Formula & Space group & Case & Method & Result \\
\hline
ScTaO4 & Pnc2 & electrons & r²SCAN + SOC & largest ratio of power factor to scattering time at room temperature 8.5 ×10¹⁰ W/(m K² s); largest ratio of power factor to scattering time at 600 K 24 ×10¹⁰ W/(m K² s); largest ratio of power factor to scattering time at 900 K 34 ×10¹⁰ W/(m K² s) \\
ZnSiF6 & No. 148 & - & r2SCAN & stiffness matrix element C15 -11.8 GPa \\